Computed values

According to LDA, KAsS2 [P-3m1] has a calculated direct band gap of 1.629 eV.
At the WC level, a (100)-oriented surface of NaCaClBr2 [Cmcm, No. 63] (4.1 Å thick) shows a calculated direct band gap of 4.139 eV.
At the HSE06+D3(BJ) level, HfZrTi2S8 [P3m1, No. 156] shows a calculated direct band gap of 1.234 eV.
According to GW (G0W0 from PBE), MgZnSe2 [R3m, No. 160] (-2.4% equibiaxial strain in (0001)) has a calculated direct band gap of 2.961 eV.